First-principles data

| Compound | Space group | Method | Result |
|---|---|---|---|
| famatinite-type AsCu$_3$Se$_4$ | - | DFT (r2SCAN) | mean phonon frequency (Cu) 127 cm-1; mean phonon frequency (As) 169 cm-1; mean phonon frequency (Se) 147 cm-1 |
| AlCa$_3$Sb$_3$ | No. 62 | r2SCAN+rVV10 | mean phonon frequency (Ca) 157 cm-1; mean phonon frequency (Al) 248 cm-1; mean phonon frequency (Sb) 104 cm-1 |
| AgCu(SeO4)2 | P-1 | DFT (r2SCAN) | mean phonon frequency (Ag) 131 cm-1; mean phonon frequency (Cu) 195 cm-1; mean phonon frequency (Se) 324 cm-1; mean phonon frequency (O) 434 cm-1 |
| lithium scandium diphosphate (LiScP$_2$O$_7$) | No. 4 | DFT (r2SCAN) | mean phonon frequency (Li) 352 cm-1; mean phonon frequency (Sc) 291 cm-1; mean phonon frequency (P) 646 cm-1; mean phonon frequency (O) 521 cm-1 |
| HoTl | No. 221 | DFT (r2SCAN) | mean phonon frequency (Ho) 80 cm-1; mean phonon frequency (Tl) 64 cm-1 |
| strontium titanium trioxide (SrTiO$_3$) | No. 11 | DFT (r2SCAN) | mean phonon frequency (Sr) 139 cm-1; mean phonon frequency (Ti) 361 cm-1; mean phonon frequency (O) 413 cm-1 |
| BLaRh$_3$ | No. 221 | DFT (r2SCAN) | mean phonon frequency (La) 120 cm-1; mean phonon frequency (Rh) 134 cm-1; mean phonon frequency (B) 501 cm-1 |
| langasite-type Fe$_3$NbO$_{14}$Si$_2$Sr$_3$ | - | r2SCAN+U | mean phonon frequency (Sr) 128 cm-1; mean phonon frequency (Fe) 266 cm-1; mean phonon frequency (Nb) 235 cm-1; mean phonon frequency (Si) 576 cm-1; mean phonon frequency (O) 447 cm-1 |